Calculated properties

r2SCAN+rVV10 gives FeNbTe3 (P2_1/m, no. 11) a mean Bader basin volume (Fe) of 13.7 Å³, a mean Bader basin volume (Nb) of 15.2 Å³ and a mean Bader basin volume (Te) of 35.0 Å³. r²SCAN gives Ca5C2Se (Cm, no. 8) a mean Bader basin volume (Ca) of 29.8 Å³, a mean Bader basin volume (C) of 18.4 Å³ and a mean Bader basin volume (Se) of 37.6 Å³. r²SCAN gives Rh4GaAs (Pmc2_1, no. 26) a mean Bader basin volume (Rh) of 15.0 Å³, a mean Bader basin volume (Ga) of 10.8 Å³ and a mean Bader basin volume (As) of 12.9 Å³. r²SCAN gives V3CoRh2 (Cmmm) a mean Bader basin volume (V) of 10.0 Å³, a mean Bader basin volume (Co) of 13.6 Å³ and a mean Bader basin volume (Rh) of 17.1 Å³. r²SCAN predicts that Fe5Zn2Ga (I4/mmm) has a mean Bader basin volume (Fe) of 12.1 Å³, a mean Bader basin volume (Zn) of 12.7 Å³ and a mean Bader basin volume (Ga) of 13.2 Å³. r²SCAN predicts that Na2NpN3 (C2/m, no. 12) has a mean Bader basin volume (Na) of 8.8 Å³, a mean Bader basin volume (Np) of 14.8 Å³ and a mean Bader basin volume (N) of 17.2 Å³. r²SCAN gives SrSc4Au5 (P4/mmm) a mean Bader basin volume (Sr) of 18.9 Å³, a mean Bader basin volume (Sc) of 11.0 Å³ and a mean Bader basin volume (Au) of 28.9 Å³. r2SCAN+U predicts that Rb2KVF6 (C2/m) has a mean Bader basin volume (Rb) of 26.3 Å³, a mean Bader basin volume (K) of 17.8 Å³, a mean Bader basin volume (V) of 7.7 Å³ and a mean Bader basin volume (F) of 16.0 Å³. r²SCAN gives V2Ni3Ru (Cmmm, no. 65) a mean Bader basin volume (V) of 9.6 Å³, a mean Bader basin volume (Ni) of 12.0 Å³ and a mean Bader basin volume (Ru) of 15.2 Å³. r2SCAN+rVV10 predicts that ScPuI4 (P2/m, no. 10) has a mean Bader basin volume (Sc) of 13.6 Å³, a mean Bader basin volume (Pu) of 24.1 Å³ and a mean Bader basin volume (I) of 45.5 Å³. r²SCAN gives MgPd2Au3 (P-1) a mean Bader basin volume (Mg) of 5.5 Å³, a mean Bader basin volume (Pd) of 17.6 Å³ and a mean Bader basin volume (Au) of 19.3 Å³. r²SCAN predicts that Ag3In2SbSe6 (P-3m1) has a mean Bader basin volume (Ag) of 19.4 Å³, a mean Bader basin volume (In) of 17.3 Å³, a mean Bader basin volume (Sb) of 21.9 Å³ and a mean Bader basin volume (Se) of 26.7 Å³. r²SCAN predicts that MgCd2TeO6 (P21/c) has a mean Bader basin volume (Mg) of 4.7 Å³, a mean Bader basin volume (Cd) of 13.7 Å³, a mean Bader basin volume (Te) of 8.2 Å³ and a mean Bader basin volume (O) of 12.4 Å³. r2SCAN+rVV10 gives Ba4Se3 (R-3m) a mean Bader basin volume (Ba) of 35.5 Å³ and a mean Bader basin volume (Se) of 43.6 Å³. r²SCAN gives Y4RuAl (C2/c, no. 15) a mean Bader basin volume (Y) of 21.8 Å³, a mean Bader basin volume (Ru) of 31.9 Å³ and a mean Bader basin volume (Al) of 42.9 Å³. r²SCAN gives LaCeO2Te (I4mm) a mean Bader basin volume (La) of 20.2 Å³, a mean Bader basin volume (Ce) of 19.7 Å³, a mean Bader basin volume (O) of 13.6 Å³ and a mean Bader basin volume (Te) of 43.0 Å³.